First-principles data

r2SCAN with spin–orbit coupling predicts that BiY3O3 in C2/m (remark: The undoped crystal's own electrons and holes change the coefficient by 10 μV/K or more up to 10¹⁹ per cm³ at 600 K and up to 10¹⁹ at 900 K, and the second set's often at heavier doping and lower temperature too. Those values hang on the gap, and on giving electrons and holes the same relaxation time. r2SCAN usually makes a gap too narrow. HSE06 gives these bands a gap of 0.70 eV) has a Seebeck coefficient along the most conductive principal axis at 300 K without doping of 790 uV/K, a Seebeck coefficient along the most conductive principal axis at 600 K without doping of 450 uV/K, a Seebeck coefficient along the most conductive principal axis at 900 K without doping of 334 uV/K, a Seebeck coefficient S of the undoped material at 300 K along the axis of second-highest conductivity of -625 uV/K, a Seebeck coefficient S of the undoped material at 600 K along the axis of second-highest conductivity of -358 uV/K and a Seebeck coefficient S of the undoped material at 900 K along the axis of second-highest conductivity of -281 uV/K.
r2SCAN meta-GGA gives V2ReRu in P4/mmm a σ_abs/V for a small spherical nanoparticle in water at λ = 400–700 nm of 8.0 μm²/μm³ and a σ_abs/V for a small spherical nanoparticle in water at λ = 700–1350 nm of 3.2 μm²/μm³.
r2SCAN meta-GGA predicts that CuPtNb2 in P4/mmm has a minimum Nb–Nb interatomic distance of 2.77 Å and a Pt–Cu nearest-neighbor distance of 2.77 Å.
r2SCAN meta-GGA gives Zn3MgSr2 in Imm2 a shear modulus G of 12.8 GPa, a Young's modulus of 34.1 GPa, a Poisson's ratio ν of 0.33, a mass density of 4.00 g/cm3, a bulk modulus of 33.3 GPa and a universal anisotropy factor AU of 0.57.
r2SCAN+rVV10 with HSE06 band edges gives S on the O site in C6H3Cl2OTl in P21/c (host decomposition products as atomic reservoirs) (remark: Its formation energy is below zero at every Fermi level, so either the crystal takes up this defect in bulk, or a competing phase that would limit it isn't listed) a ΔHf (EF = E_VBM + Eg/2) of -0.23 eV.
r2SCAN meta-GGA predicts that InPtF7 in P21/c has a computed smallest direct band-gap energy Eg,dir of 2.23 eV and a computed band gap in the presence of spin-orbit coupling of 2.08 eV.
r2SCAN+U predicts that copper(II) hydrogen phosphate in R-3 has a θCW of -0.39 K.
HSE06 hybrid DFT gives PuNaRbO3 in P21/m a computed smallest direct band-gap energy Eg,dir of 3.24 eV.
r2SCAN meta-GGA gives ZrNb3B4 in Pmm2 a minimum B–B interatomic distance of 1.86 Å, a Nb–B nearest-neighbor distance of 2.40 Å and a Zr–B nearest-neighbor distance of 2.49 Å.
r2SCAN+rVV10 predicts that PdTe2Cl6 in P-1 has a ΔHf of -0.69 eV/atom.
DFT (PBEsol) gives W on the Ti site in Al2Cu2Pd2TiZr in P-4m2 (1 out of 4) a density of states within about 0.4 eV of the Fermi energy of 0.369 states/eV per atom.
r2SCAN with HSE06 band edges gives As on the P site in beryllium diphosphide in C2/c (Wyck. 4e, frac. coords 0 0.56 0.25, defect's lowest-energy growth limit) an energy of formation for net charge 0 with the electron chemical potential at the VBM of 0.07 eV.